Simulation summary

chromium tetraboride (001) (Pnnm)/KInTe2(100) (I4/mcm); r²SCAN+rVV10 with HSE06 band edges (remark: this method failed a lab check: a barrier's change between two metals on one substrate); n-type Schottky barrier height: 0.310 eV; p-type Schottky barrier height: 1.30 eV
Ti3B4(001) (Immm)/RbLaO2(10-14) (R-3m), fit 2; r²SCAN+rVV10 with HSE06 band edges (remark: this method failed a lab check: a barrier's change between two metals on one substrate); n-type Schottky barrier height: 0.511 eV; p-type Schottky barrier height: 4.23 eV
ytterbium(110) (Fm-3m)/strontium oxide (100) (Fm-3m), fit 2; r²SCAN+rVV10 with HSE06 band edges (remark: this method failed a lab check: a barrier's change between two metals on one substrate); n-type Schottky barrier height: 0.321 eV; p-type Schottky barrier height: 4.45 eV
rock salt-structured sodium chloride (001)/rhodium(001) interface; r²SCAN+rVV10 with HSE06 band edges; n-type Schottky barrier height: 2.55 eV